DFT results

r2SCAN+rVV10 run on Al (111) [Fm-3m]/AgGaTe2 (101) [I-42d] interface (remark: this method failed a lab check: work of separation) finished: work of separation W_sep = 0.887 J/m2